Simulation summary

Calculations on Au [Fm-3m] with optB88-vdW yield a unit cell volume of 73.18 Å³ and a number of atoms in the cell of 4.

With DFT (PBEsol), we obtain for monoclinic NbWGe2Si2 [Cm] a volume of the unit cell of 176.0 Å³ and a number of atoms in the cell of 12.

With DFT (PBEsol), we obtain for rhombohedral Ti2CN [R-3m] a volume of the conventional unit cell (hexagonal axes, Z = 3) of 115.0 Å³ and a volume per atom of 9.586 Å³.

Calculations on tetragonal Cd2SeTe [I-42d] with SevenNet-0 (machine-learned potential) yield a unit cell volume of 528.7 Å³ and a number of formula units Z of 4.

Calculations on tetragonal La4SnTeSe2 [I4/mmm] with SevenNet-0 (machine-learned potential) yield a unit cell volume (16 atoms) of 510.4 Å³.

Calculations on hexagonal WPd3 [P6_3/mmc] with r2SCAN+rVV10 yield a conventional cell volume (8 atoms) of 117.7 Å³ and a volume per atom of 14.71 Å³.

Calculations on rhombohedral Mn2Fe3AlS8 [R-3m] with DFT (PBEsol) yield a unit-cell volume (hexagonal axes, 42 atoms) of 659.2 Å³.

With MACE-MPA-0 (machine-learned potential), we obtain for LiLaCdP2 [Pmmm] a volume of the unit cell of 101.3 Å³ and a number of formula units Z of 1.

Calculations on euclase (BeAlSiO4(OH)) with vdW-DF-cx yield a cell volume V of 315.7 Å³, a number of atoms in the cell of 36 and a volume per atom of 8.770 Å³.

With PET-OMAD-S (machine-learned potential), we obtain for trigonal Ga3AsSb2 [P3m1] a cell volume V of 159.3 Å³ and a number of formula units Z of 1.

Calculations on Si7Ge [P-43m] with GFN1-xTB (tight binding) yield a unit cell volume of 178.3 Å³ and a number of formula units Z of 1.

With DFT-LDA, we obtain for HfZrC2 [P4/mmm] a unit cell volume of 48.85 Å³ and a number of formula units Z of 1.

Calculations on CuNiSeTe [R3m] with MACE-MPA-0 (machine-learned potential) yield a volume of the unit cell (hexagonal axes, Z = 3) of 216.9 Å³.

Calculations on cubic MgTeSe [P2_13] with r2SCAN+rVV10 yield a conventional cell volume of 306.6 Å³ and a number of formula units Z of 4.

With DFT (PBEsol), we obtain for CdZnSi2O6 [R3] a unit cell volume (hexagonal axes) of 294.3 Å³ and a number of formula units Z of 3.

Calculations on tetragonal In4GaAs5 [I-4m2] with r2SCAN+rVV10 yield a unit-cell volume of 539.4 Å³, a number of formula units Z of 2 and a volume per atom of 26.97 Å³.

Calculations on SnGeSi4O12 [C2] with rigid-ion Morse (force field) yield a volume of the conventional unit cell (Z = 2) of 513.8 Å³.

Calculations on Sr3Cd [Fm-3m] with PBE+D3 yield a volume of the conventional unit cell (16 atoms) of 645.5 Å³.

With rigid-ion Morse (force field), we obtain for monoclinic SnSiGeO6 [P2] a unit cell volume of 161.9 Å³, a number of atoms in the cell of 9 and a volume per atom of 17.99 Å³.

Calculations on cubic Cs2RbIrO6 [Fm-3m] with r2SCAN meta-GGA yield a conventional cell volume of 776.3 Å³, a number of formula units Z of 4 and a volume per atom of 19.41 Å³.

With DFT (PBEsol), we obtain for monoclinic Mg4WTe3O16 [C2] a unit cell volume of 530.6 Å³ and a number of formula units Z of 2.

Calculations on rhombohedral ScRu2CoGa4 [R-3m] with DFT (PBEsol) yield a volume of the unit cell (hexagonal axes) of 333.1 Å³, a number of atoms in the cell of 24 and a volume per atom of 13.88 Å³.

With DFT (PBE), we obtain for KInBi2 [Imm2] a unit cell volume of 617.4 Å³ and a number of atoms in the cell of 16.

With r2SCAN+rVV10, we obtain for Ir2TlP2 [I4/mmm] a unit cell volume (10 atoms) of 198.1 Å³ and a volume per atom of 19.81 Å³.